crystal, space group, functional, result
Lu4PAsBiSb, No. 10, PBEsol, cell volume 193.8 Å³; number of atoms in the cell 8
Ag2Sn3Se8, No. 12, r²SCAN, conventional cell volume 680.9 Å³; number of atoms in the cell 26